First-principles data

| formula | symmetry | theory | result |
|---|---|---|---|
| tetragonal Zr3B2 | P4/mbm | r2SCAN+SOC | unit cell volume (Z = 2) 151.7 Å³ |
| trigonal ZrIn2Se2 | P-3m1 | r2SCAN+rVV10 | cell volume V (5 atoms) 127.5 Å³ |
| ZrSnO4 | C2 | SevenNet-0 (machine-learned potential) | cell volume 638.0 Å³; number of atoms in the cell 24; volume per atom 26.58 Å³ |
| Ir2B | P63/mmc | DFT-PBEsol | unit cell volume (Z = 2) 70.13 Å³ |